Calculations on FrCoCl3 (P63/mmc) with r²SCAN+U+rVV10 yield a single-crystal elastic constant C11 of 36.4 GPa, a single-crystal elastic constant C12 of 14.2 GPa, a single-crystal elastic constant C13 of 8.9 GPa, a single-crystal elastic constant C33 of 64.0 GPa and a single-crystal elastic constant C44 of 9.2 GPa. With r2SCAN, we obtain for NbWSi4 (C2/m) a single-crystal elastic constant C46 of 0.1 GPa. With r2SCAN, we obtain for Ba7Sn(BO3)6 (R-3) a single-crystal elastic constant C15 of 2.9 GPa. With r²SCAN+U+rVV10, we obtain for CoSiF6·6H2O (P-1) a single-crystal elastic constant C11 of 26.2 GPa, a single-crystal elastic constant C12 of 13.6 GPa, a single-crystal elastic constant C13 of 13.8 GPa, a single-crystal elastic constant C22 of 28.5 GPa, a single-crystal elastic constant C23 of 13.6 GPa and a single-crystal elastic constant C33 of 30.7 GPa.